We ran rev-vdW-DF2 on an isolated sheet of SnPS3 (space group R-3) (3-layer slab) and found that its cleavage energy is 0.3 J/m2.
We ran r2SCAN+rVV10 on an isolated sheet of PbSnS2 (space group P21/c) (2-layer slab) and found that its cleavage energy is 0.5 J/m2.
When a sheet of WMo3Se4Te4 (space group Cm) (1 layer) is calculated with r2SCAN+D3(BJ)-ATM, the cleavage energy is 0.4 J/m2.
When an isolated sheet of TiAsS4 (space group P2/m) (2-layer slab) is calculated with r2SCAN+D3(BJ), the cleavage energy is 0.4 J/m2.
We ran r2SCAN+rVV10 on an isolated sheet of orthorhombic TlBr (2-layer slab) and found that its cleavage energy is 0.4 J/m2.
We ran HSE06+D3 on a sheet of RhBr3 (space group C2/m) (2 layers) and found that its cleavage energy is 0.2 J/m2.
We ran r2SCAN+D3(BJ) on an isolated sheet of ZnSnO3 (space group R3m) (3-layer slab) and found that its cleavage energy is 0.6 J/m2.
We ran DFT-LDA on an isolated sheet of Al2Se3 (space group P3m1) (3-layer slab) and found that its cleavage energy is 0.4 J/m2.